Simulation summary

Formula; Symmetry; Method; Largest electrons' part of the Pockels coefficient [pm/V]
NaDy(SO4)2·H2O; P3121; r²SCAN; 0.01
TeSO4; Ima2, no. 46; r²SCAN; 1.46
TiSb(PO4)3; R3c, no. 161; r²SCAN; 1.23
tetragonal barium titanate; P4mm, no. 99; r²SCAN; 2.10